At the r²SCAN+rVV10 level, InSI in P21/c shows an energy above the hull (EAH) of 25 meV atom⁻¹, a crystal binding energy relative to isolated atoms of 3.07 eV per atom, a density ρ of 4.74 g/cc and a DFT+SOC formation energy of -0.671 eV per atom. When InSI (tetragonal) is measured, the density is 4.11 g/cm³ (experimental density, not X-ray).
According to r²SCAN, L12 YAl3 in Pm-3m has a G-modulus of 70.5 GPa, an E-modulus of 165 GPa, a ν of 0.17, a density ρ of 3.69 g/cc, an inverse volume compressibility of 82.4 GPa and an A^U of 0.00. In the lab, YAl3 (hexagonal, high-temperature) shows a density of 3.6 g/cm³.